Calculated properties

1. B2GaIr5Y2 (space group P4/mbm, No. 127): DFT (r2SCAN) reflectance at a wavelength of 450 nm 50 %, reflectance at a wavelength of 550 nm 49 %, reflectance at a wavelength of 633 nm 50 %, reflectance at a wavelength of 650 nm 50 %
2. Ni3Pb (space group P6_3/mmc, No. 194): MACE-MPA-0 (machine-learned potential) (remark: without LO-TO splitting) highest optical phonon frequency at Γ 206 cm-1
3. CaTa2O6 (space group Pnma), electrons: r²SCAN+SOC thermoelectric power at 900 K and a carrier density of 1e+18 cm⁻³ -753 uV/K, thermoelectric power at 900 K and a carrier density of 1e+19 cm⁻³ -555 uV/K, thermoelectric power at 900 K and a carrier density of 1e+20 cm⁻³ -358 uV/K, thermoelectric power at 900 K and a carrier density of 1e+21 cm⁻³ -172 uV/K
4. CuLa2Zn2 (space group C2/m, No. 12): DFT (r2SCAN) unscreened Drude plasma frequency ħω_p 2.84 eV, smallest principal value of unscreened ħω_p 2.54 eV, lowest plasmon frequency 12.13 eV, LSPR quality factor −ε′/ε″ (λ = 633 nm) 0.42, opaque-surface solar absorptance α_sol 35 %, visible light transmission (VLT) through a 10 nm film 24 %